{"formula": "CoPt2Si6", "sg": "No. 164", "xc": "DFT-PBEsol", "energy of formation [eV per atom]": -0.54}
{"formula": "amorphous Si76Al24 oxynitride with 5% N", "xc": "r2SCAN+rVV10", "remark": "a learned potential made the glass; this method failed its lab check; its conductivities tend to be low", "Allen-Feldman thermal conductivity (100 K) [W/(m K)]": 0.451, "Allen-Feldman thermal conductivity (150 K) [W/(m K)]": 0.641, "Allen-Feldman thermal conductivity (200 K) [W/(m K)]": 0.776, "Allen-Feldman thermal conductivity (250 K) [W/(m K)]": 0.874, "Allen-Feldman thermal conductivity (400 K) [W/(m K)]": 1.05, "Allen-Feldman thermal conductivity (500 K) [W/(m K)]": 1.11}
{"formula": "SnAsSe", "sg": "C2/m", "xc": "DFT-HSE06", "computed band gap [eV]": 0.86}
{"formula": "I41/amd Mg2NF(001) on F-43m ScPtSb(100)", "xc": "r2SCAN+rVV10", "work of separation [J/m²]": 0.957, "shortest distance across [Å]": 2.08, "interface dipole [eV]": -1.69}
{"formula": "P2PtRb2", "sg": "No. 63", "xc": "r2SCAN+rVV10", "mean electron mass [electron masses]": 0.97}
{"formula": "LaPSSr", "sg": "No. 160", "xc": "r2SCAN+rVV10 and r2SCAN", "largest longitudinal e [C/m²]": 0.28, "largest longitudinal d [pC/N]": 2.4, "largest shear d [pC/N]": 4.9, "size of hydrostatic d [pC/N]": 0.1, "largest longitudinal g [mV m/N]": 14.1, "largest thickness coupling k2 [%]": 0.3}
{"formula": "CsCrP2O7", "sg": "P21/c", "xc": "DFT-HSE06", "computed least direct gap [eV]": 4.92}
{"formula": "Br5CdKSr", "sg": "No. 15", "xc": "r2SCAN+rVV10", "mean Bader basin volume (K) [Å³]": 23.9, "mean Bader basin volume (Sr) [Å³]": 19.6, "mean Bader basin volume (Cd) [Å³]": 21.4, "mean Bader basin volume (Br) [Å³]": 44.7}
{"formula": "KH2PO4", "sg": "P-1", "xc": "r2SCAN+rVV10", "shear modulus [GPa]": 16, "Young's modulus [GPa]": 42}
{"formula": "Br6KMgTm", "sg": "No. 163", "xc": "r2SCAN+rVV10 shifted to the HSE06 gap", "remark": "4f levels left out", "onset of direct absorption at 1 per μm [eV]": 5.82, "computed onset above band gap [eV]": 0.09, "onset of direct absorption at 10 per μm [eV]": 5.93, "direct absorption at 589 nm [per μm]": 0.00, "efficiency of an ideal solar cell 0.5 μm thick by direct absorption [%]": 0.0}
{"formula": "K4SnTe2Se2", "sg": "Pnma", "xc": "r2SCAN+rVV10", "isochoric specific heat at 298 K [J/(g K)]": 0.318}
{"formula": "AgIn3", "sg": "No. 166", "xc": "DFT-r2SCAN", "states at the Fermi level per eV per atom of its element (Ag 4d)": 0.050, "states at the Fermi level per eV per atom of its element (In 5s)": 0.12, "states at the Fermi level per eV per atom of its element (In 5p)": 0.29}
{"formula": "CdHgS2", "sg": "No. 122", "xc": "DFT-HSE06", "electronic permittivity": 6.32, "refractive index": 2.51, "birefringence": 0.010, "reflectance below the gap": 0.186, "electronic polarisability [Å³ per formula unit]": 15.5}
{"formula": "Mg5N2S2", "sg": "P-3m1", "xc": "r2SCAN+rVV10", "bulk modulus [GPa]": 101}
{"formula": "Mn3Al2Ge", "sg": "Cmmm", "case": "(100) surface", "xc": "DFT-r2SCAN", "work function [eV]": 4.45}
{"formula": "MgAgAs-type AuScSn", "case": "substitutional zirconium on the scandium site", "xc": "r2SCAN with HSE06 band edges", "transition level above valence band (+1/0) [eV]": 0.29, "transition level below conduction band (+1/0) [eV]": 0.02}
{"formula": "GaLa2NiSi2", "sg": "No. 44", "xc": "DFT-r2SCAN", "mean interband ε2 from 800 to 2500 nm": 25}
{"formula": "Cl6InPbY", "sg": "No. 163", "xc": "r2SCAN+rVV10", "distance to the next valence band [eV]": 0.00}
{"formula": "Br14FeZr6", "sg": "No. 64", "xc": "r2SCAN+rVV10", "nearest neighbours (Fe–Zr) [Å]": 2.41, "nearest neighbours (Zr–Br) [Å]": 2.68}
{"formula": "AlCuP4Si2", "sg": "No. 121", "xc": "HSE06+D3", "remark": "without LO-TO splitting", "top optical phonon [cm⁻¹]": 542}
{"formula": "AgBiZrS4", "sg": "Imma", "xc": "r2SCAN + SOC", "remark": "The undoped crystal's own electrons and holes change the coefficient by 10 μV/K or more up to 10¹⁸ per cm³ at 900 K, and the second set's often at heavier doping and lower temperature too. Those values hang on the gap, and on giving electrons and holes the same relaxation time. r2SCAN usually makes a gap too narrow. HSE06 gives these bands a gap of 1.32 eV", "undoped Seebeck coefficient with scattering by density of states (600 K) [μV/K]": -274, "undoped Seebeck coefficient with scattering by density of states (900 K) [μV/K]": -179}
{"formula": "Li4Ti3V3Sb2O16", "sg": "P1", "xc": "r2SCAN+U", "volume [Å³ per atom]": 11.4}
{"formula": "gamma-magnesium hydride", "sg": "No. 60", "xc": "DFT-r2SCAN", "shear modulus [GPa]": 36, "Young's modulus [GPa]": 88}
{"formula": "CdCuGaTe3", "sg": "No. 8", "xc": "DFT-PBEsol", "lowest optical phonon at the zone centre (negative if imaginary) [cm⁻¹]": 38.84}
{"formula": "NiRhSr2", "sg": "No. 160", "xc": "DFT-r2SCAN", "density [g/cm³]": 4.55, "energy above competing phases [meV/atom]": -34, "cohesive energy [eV/atom]": 3.61, "states at Fermi level [per eV per atom]": 1.09}
{"formula": "CCsO3", "sg": "No. 14", "xc": "DFT-r2SCAN", "volume [Å³ per atom]": 17.9}
{"formula": "MnO2Se2Y2", "sg": "No. 115", "xc": "DFT-r2SCAN", "mean spins with what they induce (Mn) [μB]": 5}
{"formula": "CsF6LiZn", "sg": "No. 149", "case": "+4.5% shear strain between [11-20] and [1-100]", "xc": "PET-OMat-S (machine-learned potential)", "energy relative to the unstrained cell [meV/atom]": 1.115, "shear stress [GPa]": 0.437}
{"formula": "uraninite (uranium(IV) oxide)", "xc": "DFT-r2SCAN", "spin moment of U [μB]": 1.66, "observed": "ordered moment = 1.82 μB (for U, neutron diffraction)"}
{"formula": "Y2CuO4", "sg": "Cmce", "case": "(111) surface, ending in 2 O over 2 Y, from the bulk band edges", "xc": "DFT-HSE06", "surface electron affinity [eV]": 3.35}
{"formula": "Co4Sc3Zr", "sg": "No. 123", "xc": "r2SCAN + SOC", "magnetic anisotropy constant [MJ/m³]": 0.074, "spin magnetisation [T]": 0.15}
{"formula": "RuIr7", "sg": "Fm-3m", "xc": "GFN1-xTB (tight binding)", "lowest optical phonon at the zone centre (negative if imaginary) [cm⁻¹]": 86.53}